According to GFN1-xTB (tight binding), WTiS2Se2 [P-6m2] has a unit cell volume of 105.9 Å³ and a number of formula units Z of 1.
According to optB88-vdW, rutile-type ruthenia has a unit cell volume of 64.10 Å³ and a number of formula units Z of 2.
At the BEEF-vdW level, intermetallic HfTaCu [P4/mmm] shows a unit cell volume of 106.4 Å³, a number of atoms in the cell of 6 and a volume per atom of 17.73 Å³.
At the SevenNet-0 (machine-learned potential) level, titanium(II) telluride [Fm-3m] (remark: not the ground state) shows a unit cell volume (8 atoms) of 174.8 Å³.